First-principles data

r2SCAN predicts that the V-Au compound VAu2 [#71] has an ε_1 at 633 nm of 7.0 and an imaginary part of the dielectric function at 633 nm of 21.
r2SCAN gives the Rh-Cu-Al compound Rh4CuAl5 [#123] an ε_1 at 633 nm of -4.5 and an imaginary part of the dielectric function at 633 nm of 16.
r2SCAN+rVV10 predicts that Rb2Pd3P2 [C2] has an ε_1 at 633 nm of 3.2 and an imaginary part of the dielectric function at 633 nm of 7.7.
r2SCAN gives AgAu5Ge (silver gold germanide) [#123] an ε_1 at 633 nm of -16 and an imaginary part of the dielectric function at 633 nm of 12.
r2SCAN gives Y3Ir4Sn4 [Immm] an ε_1 at 633 nm of 1.9 and an imaginary part of the dielectric function at 633 nm of 13.
r2SCAN+U predicts that CrAlAsO6 [#163] has an ε_1 at 633 nm of 2.9 and an imaginary part of the dielectric function at 633 nm of 1.4.
r2SCAN gives Ir2CuB2 [I4/mmm] an ε_1 at 633 nm of 15 and an imaginary part of the dielectric function at 633 nm of 21.
r2SCAN gives SrPdZn2Si (strontium palladium zinc silicide) [#44] an ε_1 at 633 nm of -4.2 and an imaginary part of the dielectric function at 633 nm of 17.